Simulation summary

[r²SCAN+U+rVV10] MnO2 [R-3m]: density of states effective mass for electrons = 2.0 m0, effective density of states for electrons at T = 300 K = 7.3e+19 cm⁻³, energy distance to the next-lowest conduction band with the same spin orientation = 1.07 eV, energy separation to the opposite-spin conduction band minimum = 0.63 eV, hole effective mass mh* = 3.8 m0, m*_DOS,h = 13 m0
[r²SCAN+U] InWO4 [P2_1/c, no. 14]: root mean square displacement (RMSD) of O along the crystallographic a axis at 298 K = 0.078 Å, rms displacement of O along the b axis at 298 K = 0.081 Å, root-mean-square displacement of oxygen along the c axis at 298 K = 0.076 Å
[r2SCAN meta-GGA] LiCa2Rh2 [Immm]: DOS at the Fermi level = 0.36 per eV per atom
[r²SCAN shifted to the HSE06 gap] KBi4F13 [I-4, no. 82]: n⊥c (λ = 589 nm) = 1.77, nc(589 nm) = 1.78